Computed values

## orthorhombic La6PtAg5 [#65]
r²SCAN results
ΔE_hull: 24 meV/atom
cohesive energy of the solid: 4.05 eV atom⁻¹
N(E_F): 0.78 per eV per atom
γ_bare: 22.1 mJ/(mol K²)
density ρ: 8.00 g/cm^3
ΔE_f with SOC: -0.416 eV atom⁻¹

## cubic NiV [#221], using the MoV cell parameters
PBEsol+DMFT results
Sommerfeld parameter γ: 31.98 mJ/(mol K²)

## hexagonal Hf2Ti2Al3 [#191], -1.5% [1-100] uniaxial strain
PBEsol+DMFT results
Sommerfeld parameter γ: 9.765 mJ/(mol K²)

## tetragonal BaSrCa2Pd [#123]
r²SCAN results
ΔE_hull: 58 meV/atom
cohesive energy of the solid: 2.70 eV atom⁻¹
N(E_F): 0.66 per eV per atom
γ_bare: 7.80 mJ/(mol K²)
density ρ: 3.22 g/cm^3

## tetragonal LaScCu2As4 [#99]
r²SCAN results
ΔE_hull: 35 meV/atom
cohesive energy of the solid: 4.27 eV atom⁻¹
N(E_F): 0.23 per eV per atom
γ_bare: 4.40 mJ/(mol K²)
density ρ: 6.72 g/cm^3

## hexagonal Ca3AgSn3Bi2 [#189]
r²SCAN+rVV10 results
ΔE_hull: 64 meV/atom
cohesive energy of the solid: 3.36 eV atom⁻¹
N(E_F): 0.44 per eV per atom
γ_bare: 9.36 mJ/(mol K²)
density ρ: 6.57 g/cm^3
ΔE_f with SOC: -0.545 eV atom⁻¹

## orthorhombic Sr2LaIr [#38]
r²SCAN+rVV10 results
ΔE_hull: 85 meV/atom
cohesive energy of the solid: 4.22 eV atom⁻¹
N(E_F): 0.51 per eV per atom
γ_bare: 4.80 mJ/(mol K²)
density ρ: 5.63 g/cm^3
ΔE_f with SOC: -0.262 eV atom⁻¹

## triclinic La3TaO7 [#2]
r²SCAN results
constant-volume heat capacity (Cv, 50 K): 45 J/(mol K)
constant-volume heat capacity (Cv, 100 K): 109 J/(mol K)
constant-volume heat capacity (Cv, 200 K): 189 J/(mol K)
constant-volume heat capacity (Cv, 298 K): 226 J/(mol K)
constant-volume heat capacity (Cv, 600 K): 260 J/(mol K)
constant-volume heat capacity (Cv, 1000 K): 268 J/(mol K)

## a-Ge0.05Si0.14Se0.81
r²SCAN+rVV10 results
remark: a learned potential made the glass
vibrational contribution to the entropy at 300 K: 4.80 k_B per atom
zero-point vibrational energy: 31.6 meV/atom

## Y4InN3 [P63/mmc]
r²SCAN results
ΔE_hull: 31 meV/atom
cohesive energy of the solid: 5.75 eV atom⁻¹
N(E_F): 0.23 per eV per atom
γ_bare: 4.32 mJ/(mol K²)
density ρ: 5.95 g/cm^3

## rhombohedral MgCo2O4 [#160]
r²SCAN, quasi-harmonic to first order, at constant pressure, with the electrons' part, if any results
C_p(300 K) from r2SCAN: 128.1 J/(mol K)

## tetragonal Sc3Ru4Si [#123]
r²SCAN results
ΔE_hull: 52 meV/atom
cohesive energy of the solid: 5.84 eV atom⁻¹
N(E_F): 0.61 per eV per atom
γ_bare: 11.44 mJ/(mol K²)
density ρ: 7.73 g/cm^3

## hexagonal Ti6BBi2 [#189]
r²SCAN results
ΔE_hull: 0.0 meV/atom
cohesive energy of the solid: 4.69 eV atom⁻¹
N(E_F): 0.34 per eV per atom
γ_bare: 7.11 mJ/(mol K²)
density ρ: 7.55 g/cm^3
ΔE_f with SOC: -0.349 eV atom⁻¹

## a-Sn0.6Zn0.33Al0.07O1.635
r²SCAN+rVV10 results
remark: a learned potential made the glass
vibrational contribution to the entropy at 300 K: 2.42 k_B per atom
zero-point vibrational energy: 67.4 meV/atom

## hexagonal NaSrAs [#189]
r²SCAN+rVV10 results
constant-volume heat capacity (Cv, 50 K): 27.9 J/(mol K)
constant-volume heat capacity (Cv, 100 K): 54.6 J/(mol K)
constant-volume heat capacity (Cv, 200 K): 68.7 J/(mol K)
constant-volume heat capacity (Cv, 298 K): 72.0 J/(mol K)
constant-volume heat capacity (Cv, 600 K): 74.1 J/(mol K)
constant-volume heat capacity (Cv, 1000 K): 74.7 J/(mol K)

## cubic Fe10AlB3 [#225]
r²SCAN results
ΔE_hull: 90 meV/atom
cohesive energy of the solid: 5.04 eV atom⁻¹
N(E_F): 0.44 per eV per atom
γ_bare: 14.6 mJ/(mol K²)
density ρ: 6.82 g/cm^3

## hexagonal Sc3IrIn3Si2 [#189]
r²SCAN results
ΔE_hull: 150 meV/atom
cohesive energy of the solid: 4.61 eV atom⁻¹
N(E_F): 0.27 per eV per atom
γ_bare: 5.67 mJ/(mol K²)
density ρ: 6.88 g/cm^3
ΔE_f with SOC: -0.635 eV atom⁻¹

## Li2MgSiO4 [P21/c]
r²SCAN results
vibrational entropy S_vib at T = 50 K: 3.2 J/(mol K)
vibrational entropy S_vib at T = 100 K: 17.6 J/(mol K)
vibrational entropy S_vib at T = 200 K: 62.4 J/(mol K)
vibrational entropy S_vib at T = 298 K: 108.0 J/(mol K)
vibrational entropy S_vib at T = 600 K: 217.6 J/(mol K)
vibrational entropy S_vib at T = 1000 K: 312.0 J/(mol K)

## tetragonal AgAlSe2 [#84]
GGA-PBEsol results
lowest optical phonon frequency at Γ (imaginary shown as negative): 28.67 cm^-1
α_V/3 (300 K): -2.346 ×10⁻⁶ K⁻¹
basal-plane linear expansion coefficient α_⊥ at 300 K: 2.501 ×10⁻⁶ K⁻¹
linear expansion coefficient α_∥c at 300 K: -12.04 ×10⁻⁶ K⁻¹
thermodynamic Grüneisen parameter γ_th at 300 K: -0.053
molar heat capacity at constant pressure and 300 K: 92.60 J/(mol K)

## trigonal Ba3MgIr2O9 [#164]
r²SCAN results
constant-volume heat capacity (Cv, 50 K): 57 J/(mol K)
constant-volume heat capacity (Cv, 100 K): 146 J/(mol K)
constant-volume heat capacity (Cv, 200 K): 255 J/(mol K)
constant-volume heat capacity (Cv, 298 K): 306 J/(mol K)
constant-volume heat capacity (Cv, 600 K): 354 J/(mol K)
constant-volume heat capacity (Cv, 1000 K): 366 J/(mol K)

## tetragonal Sc5As4Se [#87]
r²SCAN+rVV10, harmonic results
r2SCAN ratio of the top to the bottom of the first phonon gap (1 if gapless): 1
vibrational zero-point energy at the r²SCAN level: 34.9 meV/atom
r2SCAN vibrational entropy at 298 K: 297 J/(mol K)

## Ag3In:Cu (5 Cu_Ag per 15 Ag sites)
r²SCAN results
relative formation volume: -6.73 %
heat of formation (ΔH_form): -0.000735 eV/atom
signed distance to the convex hull of competing phases (negative if stable): 0.044 eV/atom

## orthorhombic Y3Pd [#62]
r²SCAN results
vibrational entropy S_vib at T = 50 K: 26.8 J/(mol K)
vibrational entropy S_vib at T = 100 K: 72.8 J/(mol K)
vibrational entropy S_vib at T = 200 K: 134.4 J/(mol K)
vibrational entropy S_vib at T = 298 K: 172.8 J/(mol K)
vibrational entropy S_vib at T = 600 K: 241.6 J/(mol K)
vibrational entropy S_vib at T = 1000 K: 292.4 J/(mol K)

## monoclinic MnRuSi2 [#4], using the MnFeSi2 cell parameters
PBEsol+DMFT results
Sommerfeld parameter γ: 11.708 mJ/(mol K²)